r²SCAN+U predicts that triclinic F5OV2 [P1] has a fully spin-polarised energy range at the top of the valence band of 2.72 eV and a conduction band edge splitting ΔEc between spin channels of 1.12 eV.

r²SCAN+rVV10 gives C10H24Cl3CuN [P-1] a fully spin-polarised energy range at the top of the valence band of 0.55 eV and a conduction band edge splitting ΔEc between spin channels of 4.04 eV.

r²SCAN+U gives KCaCrF6 [P-31c] a fully spin-polarised energy range at the top of the valence band of 2.32 eV and a conduction band edge splitting ΔEc between spin channels of 0.83 eV.

r²SCAN+U gives monoclinic CLiMnNaO7P [P2_1] a fully spin-polarised energy range at the top of the valence band of 0.79 eV and a conduction band edge splitting ΔEc between spin channels of 2.33 eV.